DFT results

| Formula | Functional | Hole barrier from the first layer into the second [eV] | Calculated first layer's gap [eV] | Calculated second layer's gap [eV] |
|---|---|---|---|---|
| KTaO3/Ba0.5Pb0.5Hf0.25Ti0.75O3 heterojunction, (001) orientation, at the in-plane lattice constant of NdScO3 | a dielectric-dependent hybrid with spin–orbit coupling | -0.667 | 3.717 | 2.778 |
| NaTa0.25Sb0.75O3/AgNbO3 heterojunction, (001) orientation, at the in-plane lattice constant of NdGaO3 | a dielectric-dependent hybrid with spin–orbit coupling | -1.74 | 4.58 | 2.06 |